Calculated properties

Au5Hg (P3m1) / PBE / cell volume (12 atoms) 224.9 Å³
LuF3 (lutetium trifluoride) (P-3m1) / rev-vdW-DF2 / unit-cell volume 55.80 Å³ / number of atoms in the cell 4